DFT results

Ba1 Co1 O5 Ru1 (P42/mmc, no. 131) was studied in DFT-HSE06, where its calculated energy gap equals 2.10 eV.
Within OFR2, Ag1 Sn4 (Ccce, no. 68) is found to have a calculated energy gap of 0.00 eV.
Within HSE12, the K1 Na2 P1(100) surface (Pmmn, no. 59) (t_film = 14.7 Å) is found to have a calculated energy gap of 0.86 eV.
Within DFT-HSE06, Ba2NiPuO6 (Fm-3m) is found to have a calculated energy gap of 2.50 eV.
Cd1 Cu2 S2 Si1 Te2 (C2, no. 5) was studied in DFT-r2SCAN, where its calculated energy gap equals 0.98 eV.
Be1 S2 Zn1 (Pmn21, no. 31) was studied in SG4, where its calculated energy gap equals 2.64 eV.
In experiments on Ru1 Ti1 (B2, Pm-3m), the band gap is 0 eV (a metal, no gap). Ru1 Ti1 (P4/mmm, no. 123) was studied in SOGGA, where its calculated energy gap equals 0.00 eV.
Na2 P1 S4 Tl1 (I-42m, no. 121) was studied in DFT-HSE06, where its calculated energy gap equals 3.73 eV.
Cs1 O2 Sb1 (C2/c, no. 15) was studied in DFT-HSE06, where its calculated energy gap equals 3.35 eV.
Within r2SCANh, Ag2 Hg1 S3 Se1 Si1 (Cm, no. 8) is found to have a calculated energy gap of 1.31 eV.
Within DFT-PBEsol, S1 Se1 Tl1 (P21/c, no. 14) is found to have a calculated energy gap of 0.54 eV.
Within DFT-HSE06, Au1 Ca2 Cl1 O2 (R-3m, no. 166) is found to have a calculated energy gap of 4.03 eV.
Co4 Ni1 Si9 W1 (R3m, no. 160) (ε_[1-100] = -2.4%, uniaxial) was studied in HISS, where its calculated energy gap equals 0.00 eV.
Measurements on Na1 O3 Ta1 (orthorhombic perovskite, Pnma) find a band gap of 4.0 eV. Within DFT-HSE06, Na1 O3 Ta1 (C2/m, no. 12) is found to have a calculated energy gap of 5.28 eV.
Within DFT-HSE06, Np3 Pu1 Se8 Tl3 (R-3m, no. 166) is found to have a calculated energy gap of 0.42 eV.
In1 Na1 Te2 (I4/mcm, no. 140) was studied in DFT-r2SCAN, where its calculated energy gap equals 1.02 eV.